First-principles data

| formula | space group | method | result |
|---|---|---|---|
| 2H-WTe2 | P63/mmc | DFT (LDA) | cell volume V 145.7 Å³; number of atoms in the cell 6 |
| LaO10Sr3V3 | P4/mmm, #123 | DFT-r2SCAN | cell volume V 415.5 Å³; number of atoms in the cell 34; volume per atom 12.22 Å³ |
| Al3CuNiRh | Cmcm, #63 | PET-OMat-S (machine-learned potential) | cell volume V (Z = 4) 318.8 Å³; volume per atom 13.28 Å³ |
| As2B5Ga2Sb5 | R3m, #160 | DFT-r2SCAN | cell volume V (hexagonal axes, 42 atoms) 820.4 Å³ |
| BaInO6SbSr | F-43m, #216 | SevenNet-0 (machine-learned potential) | cell volume V (Z = 4) 576.4 Å³; volume per atom 14.41 Å³ |
| Hg3STeSe | Cc | DFT-r2SCAN | cell volume V 723.1 Å³; number of formula units Z 4 |
| Ag2CuZn8 | C2/m, #12 | DFT-r2SCAN | cell volume V 313.5 Å³; number of formula units Z 2; volume per atom 14.25 Å³ |
| CrF4Rb2 | I4/mmm, #139 | DFT-PBEsol | cell volume V 241.0 Å³; number of atoms in the cell 14 |
| CuPdSc2 | Fm-3m, #225 | optB86b-vdW | cell volume V 277.2 Å³; number of atoms in the cell 16 |
| C3VWZr | P3m1, #156 | PET-OMAD-S (machine-learned potential) | cell volume V (6 atoms) 62.75 Å³ |
| FeNi2Zn | P4/mmm, #123 | DFT-r2SCAN | cell volume V (4 atoms) 46.12 Å³ |
| AgAl3Ti2 | P63/mmc, #194 | GAM | cell volume V (12 atoms) 193.7 Å³ |